DFT results

[Boltzmann equation in the hybrid HSE06] monoclinic SnCdCu2Te2S2 (space group C2), temperature: 300: mean lattice thermal conductivity at 300 K by the Boltzmann equation in HSE06 = 3.99 W/(m K), lattice thermal conductivity in HSE06 at 300 K in the worst direction = 3.69 W/(m K), ratio of the best direction's lattice thermal conductivity to the worst's at 300 K by the Boltzmann equation in HSE06 = 1.13, mean width of the phonons, as a share of their frequency, at 300 K by the Boltzmann equation in HSE06 = 2.53 %, share of the lattice thermal conductivity that is tunnelling between modes at 300 K by the Boltzmann equation in HSE06 = 1.93 %
[Boltzmann equation in the hybrid HSE06+D3] Mg3Al2Se6 (space group R-3m), temperature: 300, grain: 20 (remark: relaxed again to a volume 8% smaller than its try's): mean lattice thermal conductivity at 300 K by the Boltzmann equation in HSE06 = 6.05 W/(m K), mean width of the phonons, as a share of their frequency, at 300 K by the Boltzmann equation in HSE06 = 1.70 %, share of the lattice thermal conductivity that is tunnelling between modes at 300 K by the Boltzmann equation in HSE06 = 2.98 %, mean lattice thermal conductivity in HSE06 at 300 K in grains of 20 nm = 2.56 W/(m K)
[Boltzmann equation in the hybrid HSE06] Ca2Pt3O8 (space group R-3m), temperature: 300: mean lattice thermal conductivity at 300 K by the Boltzmann equation in HSE06 = 30.02 W/(m K), lattice thermal conductivity in its worst direction at 300 K by the Boltzmann equation in HSE06 = 16.40 W/(m K), ratio of the best direction's lattice thermal conductivity to the worst's at 300 K by the Boltzmann equation in HSE06 = 2.25, mean width of the phonons, as a share of their frequency, at 300 K by the Boltzmann equation in HSE06 = 0.61 %, share of the lattice thermal conductivity that is tunnelling between modes at 300 K by the Boltzmann equation in HSE06 = 0.72 %